{"compound": "Cu3Si", "space_group": "Pm-3m", "method": "optB88-vdW", "remark": "without LO-TO splitting", "top optical phonon [cm-1]": 252}
{"compound": "ZrSiO4", "space_group": "I41/amd", "system": "F on O's site next to Y on Zr's site", "method": "PBE0", "transition level above valence band (+1/0) [eV]": 0.40}
{"compound": "Ba7Ge6", "space_group": "Pnma", "method": "r²SCAN", "energy of formation [eV/atom]": -0.7}
{"compound": "Mn2NiPt9", "space_group": "P4/mmm", "method": "r2SCAN + SOC", "spin magnetisation [T]": 0.74}
{"compound": "Rh2PdAl", "space_group": "I4/mmm", "method": "HSE06", "density of states within about 0.2 eV of the Fermi level [states/eV per atom]": 0.868, "mean Fermi velocity [10⁵ m/s]": 3.091}
{"compound": "copper zinc silicon selenide", "space_group": "Pmn2_1", "experiment": "smallest direct gap = 2.35 eV (wurtz-stannite, 300 K)", "method": "HSE06", "calculated smallest direct gap [eV]": 1.716, "median energy of the optical transitions [eV]": 6.090}
{"compound": "C8H6Br4", "space_group": "P-1", "method": "r2SCAN+rVV10", "elastic constant (C24) [GPa]": -3.3, "elastic constant (C25) [GPa]": 0.6, "elastic constant (C26) [GPa]": -0.6, "elastic constant (C34) [GPa]": 3.0, "elastic constant (C35) [GPa]": 0.3, "elastic constant (C36) [GPa]": 0.5}
{"compound": "I213 Hg3S2Cl2(100) on P-4m2 CdZnTe2(001) [zincblende (100)]", "method": "r2SCAN+rVV10 with HSE06 band edges", "valence offset (film less substrate) [eV]": -2.19, "conduction offset (film less substrate) [eV]": -0.64}
{"compound": "Ni3PtSi4(001) surface", "space_group": "P2_1/m", "system": "top layer Si, then Ni", "method": "r²SCAN", "surface energy [J/m2]": 1.7}
{"compound": "BaSnTeO6", "space_group": "P-31c", "method": "r²SCAN", "electronic permittivity": 3.23, "ionic permittivity": 6.17, "refractive index": 1.80, "birefringence": 0.128, "reflectance below the gap": 0.081, "electronic polarisability [Å³ per formula unit]": 14.6}
{"compound": "BaN6", "space_group": "Fddd", "method": "HSE06", "calculated band gap [eV]": 5.0}
{"compound": "Cu2IrIn", "space_group": "P4/mmm", "method": "r²SCAN", "absorption of a small sphere in water (400 to 700 nm) [μm²/μm³]": 16, "absorption of a small sphere in water (700 to 1350 nm) [μm²/μm³]": 5.2}
{"compound": "SrPdAu", "space_group": "Imma", "method": "r²SCAN", "mean Bader charge (Sr) [e]": 1.34, "mean Bader charge (Pd) [e]": -0.59, "mean Bader charge (Au) [e]": -0.75}
{"compound": "a-Al0.42Ti0.3Zr0.16La0.12O1.73", "method": "r2SCAN+rVV10", "remark": "a learned potential made the glass", "density [g/cm³]": 4.391, "Young's modulus [GPa]": 128.768, "mean coordination of the cations": 5.703, "mean bond length [Å]": 2.051, "formation energy [eV/atom]": -3.407}
{"compound": "RbNaNbCl6", "space_group": "P-31c", "method": "r2SCAN+rVV10", "nearest neighbours (Nb–Cl) [Å]": 2.43, "nearest neighbours (Na–Cl) [Å]": 2.76, "nearest neighbours (Rb–Cl) [Å]": 3.23}
{"compound": "1L-WSi2N4/1L-HgI2", "method": "r2SCAN+rVV10 with HSE06 band edges", "electron barrier from the lower sheet into the upper [eV]": 0.956}
{"compound": "BaB2Se6 (001) [Cmce] with a Th3N4 (0001) [R-3m] overlayer", "method": "r2SCAN+rVV10 with HSE06 band edges", "valence offset (film less substrate) [eV]": 0.83, "conduction offset (film less substrate) [eV]": 0.47}
{"compound": "Mg12RhIn3", "space_group": "P4/mmm", "method": "r²SCAN", "shear modulus [GPa]": 20.7, "Young's modulus [GPa]": 54.5, "Poisson ratio": 0.32, "density [g/cm³]": 3.66, "hydrostatic bulk modulus [GPa]": 49.6, "universal anisotropy index": 1.0}
{"compound": "NaTiHfTe4", "space_group": "Cm", "method": "r²SCAN", "density of states within about 0.2 eV of the Fermi level [states/eV per atom]": 0.620}
{"compound": "Sc3Ag4Al2", "space_group": "C2/m", "method": "r²SCAN", "colour CIELAB (L*)": 78, "colour CIELAB (a*)": 2, "colour CIELAB (b*)": 6, "colour CIELAB (C*)": 6}
{"compound": "InAsSe3", "space_group": "C2/m", "method": "r2SCAN+rVV10", "energy of formation [eV/atom]": -0.3}
{"compound": "SrAs2", "space_group": "P2_1/m", "method": "r2SCAN+rVV10", "sunlight absorbed by an opaque piece [%]": 63, "daylight through a 10 nm film [%]": 39, "width of hyperbolic range [eV]": 0.00, "mean interband ε2 from 800 to 2500 nm": 7.1}
{"compound": "HgZn3Te4", "space_group": "Pmn2_1", "method": "r2SCAN+rVV10", "rms displacement at 298 K (Hg, a) [Å]": 0.156, "rms displacement at 298 K (Hg, b) [Å]": 0.161, "rms displacement at 298 K (Hg, c) [Å]": 0.154, "rms displacement at 298 K (Zn, a) [Å]": 0.131, "rms displacement at 298 K (Zn, b) [Å]": 0.131, "rms displacement at 298 K (Zn, c) [Å]": 0.129}
{"compound": "CrB-type manganese monoboride", "system": "Mn 2p level, reference: ferromagnetic MnP, in space group 62", "method": "r²SCAN", "binding energy from the Fermi level [eV]": 638.60, "binding energy shift [eV]": -0.10, "initial state part of the shift [eV]": -0.34, "screening part of the shift [eV]": 0.25}